Calculated properties

Crystal & Symmetry & Theory & Result \\
\hline
La$_{3}$CuGeSe$_{7}$ & P6$_{3}$, No. 173 & r2SCAN+D3 & unit cell volume 610.6 Å³; number of atoms in the cell 24 \\
Cd2Hg3Te5 & R3m & PBEsol & unit cell volume (hexagonal axes) 1031 Å³; number of formula units Z 3 \\
Ni$_{2}$Fe(CN)$_{6}$ & P$\bar{3}$1m, No. 162 & r2SCAN+rVV10 & unit cell volume 180.4 Å³; number of atoms in the cell 15; volume per atom 12.03 Å³ \\
EuRu$_{2}$As$_{2}$ & I4/mmm, No. 139 & r2SCAN & unit cell volume 188.0 Å³; number of formula units Z 2 \\
CsAlTi$_{2}$O$_{6}$ & P$\bar{1}$, No. 2 & r2SCAN+rVV10 & unit cell volume (Z = 2) 276.0 Å³ \\
Zn3SbTe2 & P3m1 & r2SCAN+rVV10 & unit cell volume (Z = 1) 167.1 Å³ \\
Ag$_{2}$HgGeSeTe$_{3}$ & P1, No. 1 & PET-OMat-S (machine-learned potential) & unit cell volume (Z = 1) 254.2 Å³; volume per atom 31.78 Å³ \\
Sr$_{2}$HfSnO$_{6}$ & P4/mbm, No. 127 & r2SCAN & unit cell volume (20 atoms) 269.0 Å³; volume per atom 13.45 Å³ \\
Rb$_{3}$Bi$_{3}$Te$_{2}$SSe$_{3}$ & Cm, No. 8 & optB88-vdW & unit cell volume 828.3 Å³; number of formula units Z 2; volume per atom 34.51 Å³ \\
ZrO$_{2}$ & I4/m, No. 87 & rev-vdW-DF2 & unit cell volume (24 atoms) 347.7 Å³ \\
YScO$_{2}$S & P4mm, No. 99 & r2SCAN & unit cell volume 85.12 Å³; number of formula units Z 1; volume per atom 17.02 Å³ \\
LuNbO$_{4}$ & P$\bar{4}$m2, No. 115 & PET-OMAD-S (machine-learned potential) & unit cell volume 66.72 Å³; number of formula units Z 1 \\
Ca(BF4)2 & C2/m & r2SCAN+rVV10 & unit cell volume 237.6 Å³; number of formula units Z 2 \\
ordered Sn$_{0.25}$Si$_{0.25}$Ge$_{0.5}$ & Fmm2, No. 42 & GFN1-xTB (tight binding) & unit cell volume 427.1 Å³; number of atoms in the cell 16 \\
Li2Pd3Zn & P4/mmm & HSE06 & unit cell volume (Z = 1) 80.98 Å³ \\
LiMo3O6 & P6322 & r2SCAN & unit cell volume 224.8 Å³; number of formula units Z 2 \\
LaSF & P6$_{3}$/mmc, No. 194 & PET-MAD-S 1.6 (machine-learned potential) & unit cell volume (Z = 2) 117.1 Å³; volume per atom 19.52 Å³ \\
NbMoRh$_{2}$Al$_{4}$ & P$\bar{4}$m2, No. 115 & PET-OMat-S (machine-learned potential) & unit cell volume 121.6 Å³; number of formula units Z 1 \\
Zn$_{2}$SSe & P$\bar{4}$m2, No. 115 & PET-OMat-S+D3(BJ) (machine-learned potential) & unit cell volume 84.07 Å³; number of formula units Z 1; volume per atom 21.02 Å³ \\
Cd$_{4}$SSe$_{2}$Te & P3m1, No. 156 & PET-MAD-S 1.6 (machine-learned potential) & unit cell volume 235.2 Å³; number of atoms in the cell 8 \\
KBiTi$_{2}$O$_{6}$ & I$\bar{4}$2m, No. 121 & PBEsol & unit cell volume (20 atoms) 233.3 Å³ \\
MgZrNi2 & Fm-3m & r2SCAN & unit cell volume 239.3 Å³; number of formula units Z 4 \\
Y$_{2}$CoNi$_{4}$Si$_{3}$ & P$\bar{4}$m2, No. 115 & r2SCAN & unit cell volume 147.0 Å³; number of formula units Z 1 \\
Zr$_{4}$RuRh & P4/mmm, No. 123 & PBEsol & unit cell volume 111.3 Å³; number of formula units Z 1 \\
Au4In2Sn3BiSb2 & I-42m & HSE06 & unit cell volume 617.0 Å³; number of formula units Z 2 \\
HgF2 & Fm-3m & PBEsol & unit cell volume (Z = 4) 170.8 Å³ \\
ordered Zr$_{0.25}$Ti$_{0.75}$N & Pm$\bar{3}$m, No. 221 & r2SCAN+rVV10 & unit cell volume (8 atoms) 81.52 Å³ \\
Ti$_{2}$TaCu$_{3}$ & P3m1, No. 156 & PET-MAD-S 1.6 (machine-learned potential) & unit cell volume 88.38 Å³; number of formula units Z 1 \\
Fe3CoNi2 & C2/m & SevenNet-0 (machine-learned potential) & unit cell volume (12 atoms) 135.9 Å³; volume per atom 11.32 Å³ \\
Ba8Ir4Al3Ga & R3m & HSE06 & unit cell volume (hexagonal axes, 48 atoms) 1798 Å³ \\
KLaTi2O6 & Fm-3m & MACE-MPA-0 (machine-learned potential) & unit cell volume 483.5 Å³; number of formula units Z 4 \\
Xe & Im$\bar{3}$m, No. 229 & SCAN+rVV10 & unit cell volume (2 atoms) 116.6 Å³ \\